Simulation summary

trigonal C4Nb2SiTa (P3m1, #156) (P3m1 order with 40% unlike pairs) was studied in DFT-PBEsol, where its density of states N(E) averaged over approximately EF ± 0.4 eV equals 0.413 states/eV per atom.
Within DFT (LDA), an O-on-N substitution (O_N) (site 2 of 4) in trigonal C3N4Nb4Ta3 (P3m1, #156) (25% O) is found to have a density of states N(E) averaged over approximately EF ± 0.4 eV of 0.367 states/eV per atom.
Within mBEEF, cubic MoV3 (Fm-3m, #225) is found to have a density of states N(E) averaged over approximately EF ± 0.4 eV of 1.396 states/eV per atom.
A Hf-on-Ti substitution (Hf_Ti) in cubic Al16Rh7Ti6 (Fm-3m, #225) (1 in 6) was studied in HSE12s, where its density of states N(E) averaged over approximately EF ± 0.4 eV equals 0.414 states/eV per atom.
Neutral interstitial C (C_i) in rhombohedral Mg5Y (R32, #155) (24-atom cell) was studied in DFT-r2SCAN, where its density of states N(E) averaged over approximately EF ± 0.4 eV equals 0.536 states/eV per atom.
Within SCAN+rVV10, a neutral N vacancy (V_N) (next to 2 Ti and 4 W) in orthorhombic N6TaTi2W3 (Pmm2, #25) (24-atom cell) is found to have a density of states N(E) averaged over approximately EF ± 0.4 eV of 0.241 states/eV per atom.
Ge substituting for Co in Co2AlSi2 (P-3m1) (1 in 12) was studied in BLYP, where its density of states N(E) averaged over approximately EF ± 0.4 eV equals 0.250 states/eV per atom.
Within rev-vdW-DF2, tetragonal Ga4GeLaRhSi (P4mm, #99) is found to have a density of states N(E) averaged over approximately EF ± 0.4 eV of 0.329 states/eV per atom.
tetragonal B3Cr5 (I4/mcm, #140) (+2.25% shear strain between [001] and [100]) was studied in TASK, where its density of states N(E) averaged over approximately EF ± 0.4 eV equals 0.734 states/eV per atom.
Within r2SCAN+rVV10, neutral Ca on the Ba site (Ca_Ba) in tetragonal BaBiCaCuO5 (P4mm, #99) (36-atom cell) is found to have a density of states N(E) averaged over approximately EF ± 0.4 eV of 0.212 states/eV per atom, a total spin moment per cell of 0.000 μ_B and a maximum local spin moment of 0.000 μ_B.
tetragonal As4Ca2Cu3Ni (P-4m2, #115) was studied in N12, where its density of states N(E) averaged over approximately EF ± 0.4 eV equals 0.385 states/eV per atom.
cubic AgInIrMg (F-43m, #216) was studied in DFT-PBEsol, where its density of states N(E) averaged over approximately EF ± 0.4 eV equals 0.386 states/eV per atom.
monoclinic Fe3Ge2 (C2/m, #12) was studied in DFT-PBEsol, where its density of states N(E) averaged over approximately EF ± 0.4 eV equals 0.765 states/eV per atom, its spin polarisation near the Fermi level equals -44.01 % and its maximum local spin moment equals 1.709 μ_B.
A La-on-Y substitution (La_Y) (15-fold site) in hexagonal Sn3Y5 (P63/mcm, #193) (1 in 20) was studied in DFT-PBEsol, where its density of states N(E) averaged over approximately EF ± 0.4 eV equals 0.731 states/eV per atom.
A Sb-on-Mo substitution (Sb_Mo) (site 1 of 3) in trigonal Mo3S7SnTe (P3m1, #156) (8.33% Sb) was studied in DFT (LDA), where its density of states N(E) averaged over approximately EF ± 0.4 eV equals 0.155 states/eV per atom.
tetragonal CoMn4Ni15 (P4/mmm, #123) was studied in r2SCAN+rVV10, where its density of states N(E) averaged over approximately EF ± 0.4 eV equals 0.679 states/eV per atom, its spin polarisation near the Fermi level equals -45.96 % and its maximum local spin moment equals 3.648 μ_B.